DFT results

r²SCAN run on Cu2ZnSiSe2S2 (space group C2) (remark: signs depend on the cell's orientation) finished: ions' part of the Pockels coefficient (r63) = 0.42 pm/V, ions' part of the Pockels coefficient (r52) = 0.38 pm/V, ions' part of the Pockels coefficient (r32) = 0.42 pm/V, ions' part of the Pockels coefficient (r12) = -0.39 pm/V, ions' part of the Pockels coefficient (r43) = 0.28 pm/V, ions' part of the Pockels coefficient (r61) = -0.16 pm/V
r²SCAN and r²SCAN+rVV10 run on KLaGeS4 (space group P21, #4) (remark: signs depend on the cell's orientation) finished: ions' part of the Pockels coefficient (r22) = -1.05 pm/V, ions' part of the Pockels coefficient (r12) = 1.21 pm/V, ions' part of the Pockels coefficient (r32) = 0.90 pm/V, ions' part of the Pockels coefficient (r61) = 0.28 pm/V, ions' part of the Pockels coefficient (r52) = -0.63 pm/V, ions' part of the Pockels coefficient (r43) = 0.06 pm/V